rhombohedral BaO3Ti, interstitial Mo; r2SCAN with HSE06 band edges (remark: further charges may be stable); transition level ε(+1/+2) measured from the VBM 2.98 eV; transition level ε(+1/+2) measured down from the CBM 0.98 eV; transition level ε(0/+1) measured from the VBM 3.68 eV; transition level ε(0/+1) measured down from the CBM 0.28 eV; transition level ε(-1/0) measured from the VBM 3.81 eV; transition level ε(-1/0) measured down from the CBM 0.15 eV
ZrSe2Br2 (P-1), sheet, 2 layers; PET-MAD-S 1.6+D3(BJ) (machine-learned potential); energy of cleavage 0.28 J m⁻²
(110) GeSi2 surface (I41/amd, no. 141), H-terminated 6.9 Å slab; r2SCAN meta-GGA; surface ionization potential 5.34 eV
cesium potassium magnesium antimonide (CsKMg2Sb2) (P4mm, no. 99); HSE06 hybrid DFT; bulk modulus 18 GPa
BaGeP (P-6m2, no. 187); PBEsol+D3(BJ); ΔH_f -0.69 eV per atom
Ba-Mg-Zn-Ga compound Ba2MgZn3Ga4 (P-4m2, no. 115); r2SCAN meta-GGA; electronic density of states at the Fermi level N(E_F) 0.43 per eV per atom
calcium tin sulfide (CaSn2S3) (P-3m1, no. 164); r2SCAN meta-GGA; volume per atom 24.5 Å^3/atom
silver magnesium fluoride (Ag2Mg3F8) (C2/m, no. 12); r2SCAN meta-GGA; shear modulus 16.8 GPa; elastic modulus (E) 46.3 GPa; Poisson ratio 0.38; D_calc 4.19 g/cm3; B 62.7 GPa; universal anisotropy index (5G_V/G_R + K_V/K_R − 6) 1.6